With r2SCAN, with a core hole, we obtain for CaIrSn [#189] (element: Ir) a mean Ir 4f7/2 core-level binding energy from core-hole calculations of 59.20 eV and a ΔEB of Ir 4f7/2 (max − min over sites) of 0.46 eV.